First-principles data

Within DFT-PBEsol, La₄Se₃O₄ (Amm2) (-2.4% biaxial strain in the (010) plane) (remark: doubtful) is found to have a directionally averaged long-wavelength refractive index of 3.512.